Calculated properties

Task: estimate the DFT-r2SCAN result for Sr₃GaN₃ (P6₃/m).
Answer: Ga 4s PDOS per atom integrated over occupied states 1.0, normalized first moment of the occupied Ga 4s projected density of states about the VBM -7.15 eV, Ga 4p PDOS per atom integrated over occupied states 1.6, normalized first moment of the occupied Ga 4p projected density of states about the VBM -4.07 eV, N 2p PDOS per atom integrated over occupied states 4.6 and normalized first moment of the occupied N 2p projected density of states about the VBM -1.12 eV

Task: estimate the r2SCAN+rVV10 result for C₈H₆F₃NO (P1̄).
Answer: C 2p PDOS per atom integrated over occupied states 2.5, normalized first moment of the occupied C 2p projected density of states about the VBM -4.54 eV, H 1s PDOS per atom integrated over occupied states 0.6, normalized first moment of the occupied H 1s projected density of states about the VBM -5.73 eV, O 2p PDOS per atom integrated over occupied states 4.7 and normalized first moment of the occupied O 2p projected density of states about the VBM -2.45 eV

Q: What does DFT-r2SCAN give for HfFeAs (P4/nmm)?
A: The Hf 5d PDOS per atom integrated over occupied states is 3.3, the occupied Hf 5d band center relative to the Fermi level is -3.12 eV, the Fe 3d PDOS per atom integrated over occupied states is 6.8, the occupied Fe 3d band center relative to the Fermi level is -3.06 eV, the As 4s PDOS per atom integrated over occupied states is 1.5 and the occupied As 4s band center relative to the Fermi level is -12.97 eV.

Task: estimate the DFT-r2SCAN result for Hf₅Ga₂Sb (I4/mcm).
Answer: Hf 5d PDOS per atom integrated over occupied states 3.1, occupied Hf 5d band center relative to the Fermi level -1.71 eV, Ga 4s PDOS per atom integrated over occupied states 1.1, occupied Ga 4s band center relative to the Fermi level -6.74 eV, Ga 4p PDOS per atom integrated over occupied states 2.4 and occupied Ga 4p band center relative to the Fermi level -2.45 eV

Q: What does DFT-r2SCAN give for La₂MgGa (P4/mmm)?
A: The Ga 4p PDOS per atom integrated over occupied states is 2.2 and the occupied Ga 4p band center relative to the Fermi level is -1.27 eV.

Task: estimate the r2SCAN+rVV10 result for PdV2Se6 (C2/m).
Answer: Pd 4d PDOS per atom integrated over occupied states 8.9, occupied Pd 4d band center relative to the Fermi level -3.30 eV, V 3d PDOS per atom integrated over occupied states 3.8, occupied V 3d band center relative to the Fermi level -2.36 eV, Se 4p PDOS per atom integrated over occupied states 4.3 and occupied Se 4p band center relative to the Fermi level -3.33 eV

Task: estimate the r2SCAN+U result for Li3BiMnO6 (C2).
Answer: O 2p PDOS per atom integrated over occupied states 5.0 and normalized first moment of the occupied O 2p projected density of states about the VBM -1.79 eV

Task: estimate the DFT-r2SCAN result for YReB₄ (Pbam).
Answer: Y 4d PDOS per atom integrated over occupied states 2.0, occupied Y 4d band center relative to the Fermi level -4.29 eV, Re 5d PDOS per atom integrated over occupied states 5.7, occupied Re 5d band center relative to the Fermi level -3.71 eV, B 2p PDOS per atom integrated over occupied states 2.5 and occupied B 2p band center relative to the Fermi level -5.06 eV